Calculated properties

At the vdW-DF-C09 level, B2 RhZr shows a cell volume of 34.65 Å³ and a number of atoms in the cell of 2.

According to PBEsol, GaAlSc6O [#131] has a cell volume of 329.6 Å³, a number of atoms in the cell of 18 and a volume per atom of 18.31 Å³.

At the MACE-MPA-0 (machine-learned potential) level, Zn2Hg2S3Se [#6] shows a cell volume of 194.0 Å³, a number of formula units Z of 1 and a volume per atom of 24.25 Å³.

At the r2SCAN level, cubic perovskite TaSrO3 [#221] shows a cell volume (5 atoms) of 65.50 Å³.

According to PBEsol, TaCa2O4 [#139] has a cell volume (14 atoms) of 186.5 Å³.

According to r2SCAN+rVV10, ordered Sb2Se2Te0.5S0.5 [#10] has a cell volume (10 atoms) of 275.8 Å³.

At the r2SCAN level, RuIr [R-3m] shows a cell volume (hexagonal axes, 12 atoms) of 166.3 Å³ and a volume per atom of 13.86 Å³.

At the LDA level, Zn2MgSe3 [#44] shows a cell volume of 275.1 Å³, a number of atoms in the cell of 12 and a volume per atom of 22.92 Å³.

At the PBEsol level, MoZrN2 [#123] shows a cell volume (Z = 1) of 43.07 Å³.

According to PET-MAD-S 1.6 (machine-learned potential), Zn6Pd4ScZr [#107] has a cell volume of 371.3 Å³ and a number of formula units Z of 2.

According to rVV10, C10Cl8 [#14] has a cell volume (36 atoms) of 639.1 Å³.

At the r2SCAN level, AlBiSc2O6 [#187] shows a cell volume of 128.8 Å³ and a number of formula units Z of 1.

At the PET-OMat-S (machine-learned potential) level, Hf4N [Cmmm] shows a cell volume of 186.0 Å³, a number of formula units Z of 2 and a volume per atom of 18.60 Å³.

According to MACE-MPA-0 (machine-learned potential), In4GaB2P7 [Imm2] has a cell volume (28 atoms) of 587.5 Å³.

At the PBEsol level, Mn6PdFe2 [#12] (remark: not the ground state; doubtful) shows a cell volume of 197.6 Å³ and a number of formula units Z of 2.

According to rev-vdW-DF2, Ge2S3 [Pnma] has a cell volume of 408.9 Å³ and a number of atoms in the cell of 20.

According to rev-vdW-DF2, TiS2 [#194] has a cell volume of 114.6 Å³ and a number of formula units Z of 2.

According to PBEsol, LuY2ScO6 [#156] has a cell volume (10 atoms) of 124.7 Å³.

At the r2SCAN+rVV10 level, CaHg2 [P6/mmm] shows a cell volume (3 atoms) of 73.62 Å³.

At the rev-vdW-DF2 level, SnCuO2 [#99] shows a cell volume of 64.02 Å³, a number of formula units Z of 1 and a volume per atom of 16.00 Å³.

At the AM05 level, Ir2GaHf [#225] shows a cell volume of 246.5 Å³ and a number of formula units Z of 4.

At the r2SCAN level, TiNbIr2B5 [P-3m1] shows a cell volume of 183.2 Å³ and a number of formula units Z of 2.

At the vdW-DF level, Al2CaO4 [#11] shows a cell volume (14 atoms) of 153.6 Å³.

At the r2SCAN level, Al2In5As5P2 [#160] shows a cell volume (hexagonal axes, Z = 3) of 1093 Å³ and a volume per atom of 26.03 Å³.

At the PBEsol level, wurtzite SiGe [P63mc] shows a cell volume of 84.83 Å³, a number of formula units Z of 2 and a volume per atom of 21.21 Å³.

According to r2SCAN, NaGdGeO4 [Pnma] has a cell volume (Z = 4) of 398.4 Å³ and a volume per atom of 14.23 Å³.

According to r2SCAN+rVV10, PdSbPo [#146] has a cell volume (hexagonal axes, Z = 12) of 896.4 Å³ and a volume per atom of 24.90 Å³.

At the PBEsol level, MnNa2O3 [#12] (remark: not the ground state) shows a cell volume of 247.7 Å³, a number of atoms in the cell of 24 and a volume per atom of 10.32 Å³.

According to MS1, Cu5AgAl2 [#123] has a cell volume of 101.3 Å³ and a number of formula units Z of 1.

At the r2SCAN level, GaIn3P2As2 [#6] shows a cell volume of 204.6 Å³ and a number of formula units Z of 1.

According to LDA, CuAu-I-type Ga2SbAs has a cell volume of 99.59 Å³ and a number of formula units Z of 1.

According to PBEsol, delafossite FeCuO2 (remark: doubtful: it relaxed to a cell whose proportions differ from the given one's by over 8%) has a cell volume (hexagonal axes, Z = 3) of 115.9 Å³.